AgMg4(AsO4)3 (I-42d) was studied in DFT-r2SCAN, where its me* in the ab plane equals 0.39 m0 and its c-axis electron effective mass equals 0.43 m0.
Within DFT-r2SCAN, tetragonal Ba₅Tm₈Zn₄O₂₁ (I4/m) is found to have a me* in the ab plane of 5.8 m0 and a c-axis electron effective mass of 1.0 m0.
Within r²SCAN+rVV10, C26H30N8O6S2 (P-1) is found to have a me* (15° from [1−10]) of 11 m0 and a me* (6° from [110]) of 15 m0.
Within DFT-r2SCAN, triclinic CsHIF₇ (P-1) is found to have a me* (14° from [011]) of 5.9 m0, a CB effective mass me* at 24° from the a* direction of 8.2 m0 and a me* (3° from [11−1]) of 10 m0.
MgZnS2 (P-4m2) was studied in DFT-r2SCAN, where its me* in the ab plane equals 0.24 m0 and its c-axis electron effective mass equals 0.26 m0.
triclinic ordered Ba₀.₅Sr₀.₅Si₂O₂N₂ (P1) was studied in DFT-r2SCAN, where its electron effective mass at 5° from the b axis equals 0.79 m0, its CB effective mass me* at 12° from the a* direction equals 1.7 m0 and its me* at 3° from the ab-plane normal equals 2.3 m0.
rhombohedral ErHBr₂ (R3m) was studied in r²SCAN+rVV10, where its me* in the ab plane equals 1.4 m0 and its c-axis electron effective mass equals 0.70 m0.
Within DFT-r2SCAN, triclinic Ag₅Au₃S₄ (P1) is found to have a me* (3° from [1−1−1]) of 0.23 m0, a CB effective mass me* at 28° from the a* direction of 0.45 m0 and a me* (20° from [110]) of 0.76 m0.
Within DFT-r2SCAN, NaAlW2O8 (C2/c) is found to have an electron effective mass along the a axis of 2.2 m0 and a me*[010] of 2.5 m0.
Within r²SCAN+rVV10, tetragonal Sr₂InO₃Br (P4/nmm) is found to have a me* in the ab plane of 0.31 m0 and a c-axis electron effective mass of 0.56 m0.
Within r²SCAN+rVV10, monoclinic C₁₂H₁₅NO₅S (P2₁) is found to have a me*[010] of 4.3 m0 and an electron effective mass along the a axis of 5.0 m0.
Within DFT-r2SCAN, Li2PbHgF8 (C2/m) is found to have an electron effective mass along the a axis of 0.56 m0, a conduction-band effective mass normal to the (001) plane of 0.92 m0 and a me*[010] of 1.2 m0.